Within r2SCAN meta-GGA, orthorhombic Co2CuGe3 (Cmmm) is found to have a unit cell volume of 168.5 Å³ and a number of formula units Z of 2.
chalcopyrite LISe (I-42d) was studied in r2SCAN+rVV10, where its unit cell volume equals 413.3 Å³ and its number of formula units Z equals 4.
half-Heusler TiPtSn was studied in DFT (PBEsol), where its unit cell volume equals 232.8 Å³, its number of formula units Z equals 4 and its volume per atom equals 19.40 Å³.
Ba2CuTeO6 (C2/m) was studied in PBE+D3, where its unit cell volume equals 578.8 Å³ and its number of atoms in the cell equals 40.